{"formula": "In2S3 (indium sulfide)", "sg": "R-3, rhombohedral", "xc": "PET-OMAD-S+D3(BJ) (machine-learned potential)", "cell volume V (hexagonal axes) [Å³]": 660.3, "number of atoms in the cell": 30, "volume per atom [Å³]": 22.01}
{"formula": "Ti3Zn", "sg": "Pm-3m, cubic", "xc": "DFT (PBEsol)", "cell volume V (Z = 1) [Å³]": 62.07, "volume per atom [Å³]": 15.52}